At the r2SCAN meta-GGA level, As4CdMgSi2 (I-4, no. 82) shows a static dielectric constant of 12.
At the r2SCAN+rVV10 level, P63/mmc NbSe2(0001) on I4/mmm PbF4(001) (remark: this method failed a lab check: work of separation) shows a work of separation of 0.332 J/m².
According to r2SCAN+rVV10, BiPt2Te3 (P-3m1, no. 164) has a density of 10.71 g/cm³, an energy above competing phases of 4 meV/atom, a cohesive energy of 4.11 eV/atom and a states at Fermi level of 0.40 per eV per atom.
At the r2SCAN meta-GGA level, GaRh6V (P4/mmm, no. 123) shows a resistivity times mean free path along worst axis of 14.0 ×10⁻¹⁶ Ω m².
At the r2SCAN+rVV10 level, Sr3Ni (Cmcm) shows a bulk modulus of 19 GPa.
At the PBEsol+DMFT level, GeMn2V (P4/mmm, no. 123) ((100)-plane biaxial strain: -2.4%) shows a largest lasting moment of a d shell in the paramagnet of 0.480 μB, a largest instantaneous moment of a d shell of 1.933 μB and a mass enhancement of the quasiparticles of 1.585.
At the a dielectric-dependent hybrid + SOC level, the KNbxSb1−xO3 (x = 0.5)/BaxPb1−xTiO3 (x = 0.5) heterojunction, (001) orientation, at the in-plane lattice constant of Ba0.5Pb0.5TiO3 (remark: this method failed a lab check: barrier for electrons) shows an electron barrier from the first layer into the second of -0.780 eV.
According to BLYP, a (001)-cut slab of MgPtSc (thickness ≈ 8 Å, indices referred to the ordered cell) has a density of states within about 0.2 eV of the Fermi level of 0.735 states/eV per atom.
At the DFT (PBEsol) level, MgPb2SSe2 (Imm2, no. 44) shows a lowest optical phonon at the zone centre (negative if imaginary) of 39.98 cm⁻¹.
At the TASK level, As2SeTe2 (Immm, no. 71) shows a density of states within about 0.2 eV of the Fermi level of 0.408 states/eV per atom.
At the r2SCAN+U level, MnO8Se2Sr (R-3, no. 148) shows a field gradient Vzz (Sr) of -0.118 ×10²¹ V/m², a field gradient's asymmetry (Sr) of 0.00, a quadrupole coupling size (Sr) of 0.868 MHz, a highest NQR line (Sr) of 0.145 MHz, a field gradient Vzz (Mn) of -1.05 ×10²¹ V/m² and a field gradient's asymmetry (Mn) of 0.00.
According to r2SCAN meta-GGA, NbO6Sr2Zr (P4/mmm, no. 123) has a mean spins with what they induce (Nb) of 0.56 μB.
At the r2SCAN+rVV10 level, Br6Li2NaSb (R3, no. 146) shows an electron density of states mass of 1.6 m_e, an effective density of conduction states at 300 K of 5.2e+19 per cm³, a distance to the next conduction band of 0.17 eV, a hole mass of 2.9 m_e, a hole density of states mass of 8.0 m_e and an effective density of valence states at 300 K of 5.7e+20 per cm³.
According to r2SCAN+rVV10 with HSE06 band edges, CaZrO3 (001) grown on cubic SrZrO3 (110) has a valence offset (film less substrate) of -0.226 eV and a conduction offset (film less substrate) of 0.558 eV.
At the r2SCAN meta-GGA level, CoIrZr4 (I422, no. 97) shows a states at the Fermi level per eV per atom of its element (Zr 4d) of 0.97, a states at the Fermi level per eV per atom of its element (Co 3d) of 0.59 and a states at the Fermi level per eV per atom of its element (Ir 5d) of 0.35.
According to r2SCAN+rVV10, amorphous Al35Hf24Si24Zr17 oxynitride with 9% N (remark: a learned potential made the glass; this method failed its lab check; its conductivities tend to be low) has a Allen-Feldman thermal conductivity at 300 K of 0.871 W/(m K) and a thermal diffusivity at 300 K of 0.371 mm²/s.
At the a hydrogen-like model (on r2SCAN's band mass) level, interstitial H in LiNbO3-type ZnSnO3 (R3c) (remark: a hydrogen-like estimate) shows a defect's donor level, below the conduction-band bottom of 0.01 eV and a defect's deepest level, from the nearer band edge of 0.01 eV.
At the r2SCAN+U level, CrF7Rb3 (P4/mbm, no. 127) shows a hole mass (in the ab plane) of 6.5 m_e and a hole mass (along c) of 5.3 m_e.
According to HSE06 hybrid DFT, N on O's site in SrBiO2Br (Cmcm) has a transition level above valence band (+3/+2) of 0.26 eV, a transition level below conduction band (+3/+2) of 4.00 eV, a transition level above valence band (0/-1) of 1.49 eV and a transition level below conduction band (0/-1) of 2.76 eV.
According to r2SCAN meta-GGA, CaLa2O6Pt (P21/c, no. 14) (absolute temperature 300 K) has a cubic forces at classical thermal displacements percent of harmonic of 16, a four phonon percent of heat carrying phonons scattering of 9 and a tunnelling percent of conductivity of 10.
At the r2SCAN meta-GGA level, Cr3Si-type HgZr3 shows an electrons per atom (filled shells, Zr 4d) of 3.2, a band centre from the Fermi level (filled shells, Zr 4d) of -1.23 eV, an electrons per atom (filled shells, Hg 5d) of 9.8 and a band centre from the Fermi level (filled shells, Hg 5d) of -7.65 eV.
At the HSE06 hybrid DFT level, PrCu3Ru4O12 (Im-3) (remark: 4f moments left out) shows a sizes of the largest moments within atomic spheres (Ru) of 1.08 μB and a sizes of the largest moments within atomic spheres (Cu) of 0.68 μB.
According to r2SCAN meta-GGA, KMgO9P3 (R3, no. 146) has a formation energy of -2.6 eV/atom.
At the r2SCAN meta-GGA level, CsO4Rb2Tc (I-4, no. 82) shows a calculated smallest direct gap of 1.592 eV.